{"formula": "CsNaPtF6", "sg": "P312", "xc": "r2SCAN", "density of states effective mass for electrons [m_e]": 15, "effective density of states for electrons at T = 300 K [per cm³]": 1.5e+21, "gap to the next-higher conduction band [eV]": 0.00, "hole eff. mass [m_e]": 27, "valence-band density-of-states effective mass [m_e]": 35, "Nv at 300 K [per cm³]": 5.1e+21}
{"formula": "K2Ba2O3", "sg": "C2/m", "xc": "r²SCAN+rVV10", "closest Ba–O contact distance [Å]": 2.52, "closest K–O contact distance [Å]": 2.69}
{"formula": "Mg2SnGeP4", "sg": "I-4, #82", "case": "carriers: electrons", "xc": "HSE06", "smallest HSE06 direct gap between the first and second conduction bands near the band edge (up to 5 eV) [eV]": 0.10}
{"formula": "Bi2MgSe4", "sg": "R-3m, #166", "case": "tin incorporated on the bismuth sublattice (Sn_Bi)", "xc": "r²SCAN+rVV10 with HSE06 band edges", "remark": "further charges may be stable", "ZPL (e⁻ capture at q = 0) [eV]": 0.81, "reorganisation energy λ for electron capture by a centre of charge 0 [eV]": 0.33, "average phonon energy ⟨ħω⟩ for electron trapping at a defect of charge 0 [meV]": 19, "Huang–Rhys factor S (lower bound, electron capture, q = 0)": 17.2, "configuration-coordinate crossing-point barrier for electron capture by the 0 charge state [eV]": 0.17, "PL band maximum ħω_max for radiative capture of a CBM electron in charge state 0 [eV]": 0.48}